{"compound": "tetragonal Ag2Zn3", "space_group": "I4/mmm, tetragonal", "method": "DFT (r2SCAN)", "average Ag Bader charge [e]": -0.26, "average Zn Bader charge [e]": 0.17}
{"compound": "orthorhombic Cr2MnSi6", "space_group": "C222, orthorhombic", "method": "DFT (r2SCAN)", "average Cr Bader charge [e]": 0.44, "average Mn Bader charge [e]": 0.16, "average Si Bader charge [e]": -0.17}
{"compound": "Eu3Bi2S4F4", "space_group": "I4/mmm", "method": "r2SCAN+rVV10", "average Eu Bader charge [e]": 1.78, "average Bi Bader charge [e]": 1.19, "average S Bader charge [e]": -1.09, "average F Bader charge [e]": -0.84}
{"compound": "monoclinic CuMgSbSe3", "space_group": "P21/m, monoclinic", "method": "DFT (r2SCAN)", "average Cu Bader charge [e]": 0.32, "average Mg Bader charge [e]": 1.66, "average Sb Bader charge [e]": 1.01, "average Se Bader charge [e]": -1.00}
{"compound": "Remeika phase Nd3Rh4Sn13", "method": "DFT (r2SCAN)", "average Nd Bader charge [e]": 1.50, "average Rh Bader charge [e]": -1.03, "average Sn Bader charge [e]": -0.03}
{"compound": "CeCuAl", "space_group": "P-62m", "method": "DFT (r2SCAN)", "average Ce Bader charge [e]": 1.19, "average Cu Bader charge [e]": -1.34, "average Al Bader charge [e]": 0.15}
{"compound": "monoclinic Ba2SrNbO6", "space_group": "C2/m, monoclinic", "method": "DFT (r2SCAN)", "average Ba Bader charge [e]": 1.59, "average Sr Bader charge [e]": 1.59, "average Nb Bader charge [e]": 2.86, "average O Bader charge [e]": -1.27}
{"compound": "SrCa2BiN", "space_group": "P4/mmm", "method": "r2SCAN+rVV10", "average Sr Bader charge [e]": 1.34, "average Ca Bader charge [e]": 1.39, "average Bi Bader charge [e]": -2.05, "average N Bader charge [e]": -2.06}
{"compound": "orthorhombic CaNpS3", "space_group": "Pnma, orthorhombic", "method": "DFT (r2SCAN)", "average Ca Bader charge [e]": 1.54, "average Np Bader charge [e]": 2.05, "average S Bader charge [e]": -1.20}
{"compound": "monoclinic Ba3Pt4In2", "space_group": "C2/m, monoclinic", "method": "DFT (r2SCAN)", "average Ba Bader charge [e]": 1.27, "average Pt Bader charge [e]": -1.18, "average In Bader charge [e]": 0.45}
{"compound": "rhombohedral Tl3SrGa3I8", "space_group": "R-3m, rhombohedral", "method": "r2SCAN+rVV10", "average Tl Bader charge [e]": 0.57, "average Sr Bader charge [e]": 1.53, "average Ga Bader charge [e]": 0.56, "average I Bader charge [e]": -0.62}
{"compound": "monoclinic Cs2RbGe2Cl7", "space_group": "C2/m, monoclinic", "method": "r2SCAN+rVV10", "average Cs Bader charge [e]": 0.88, "average Rb Bader charge [e]": 0.90, "average Ge Bader charge [e]": 1.16, "average Cl Bader charge [e]": -0.71}